Computed values

- Al3RuTi2 [P63/mmc]: r²SCAN shear modulus 98.4 GPa, Young's modulus 242 GPa, Poisson ratio 0.23, density 4.98 g/cm³, hydrostatic bulk modulus 150 GPa, universal anisotropy index 0.09